Computed values

MgSe2Zn [I-42d] by r2SCAN+rVV10 => mean Bader charge (Mg) 1.65 e, mean Bader charge (Zn) 0.84 e, mean Bader charge (Se) -1.24 e
O8PbSe2Sr(101) [I-4] by r²SCAN => surface energy 0.49 J/m2
non-crystalline Sb0.53Te0.47 by r2SCAN+rVV10 (remark: a learned potential made the glass) => density 5.942 g/cm³, Young's modulus 22.969 GPa, mean coordination 2.755, mean bond length 2.905 Å, formation energy 0.035 eV/atom
Ge8Pd21 [I41/a], T = 300 K by r²SCAN => cubic forces at classical thermal displacements percent of harmonic 21, four phonon percent of heat carrying phonons scattering 17, tunnelling percent of conductivity 65